Calculated properties

Calculations on ZnGe2(NH3)2(CH3)2SeS3 (space group P1) with G₀W₀@r²SCAN yield a smallest direct energy gap from single-shot GW with r²SCAN orbitals and eigenvalues of 4.09 eV and a r2SCAN-based G0W0 direct–fundamental gap difference of 0.00 eV.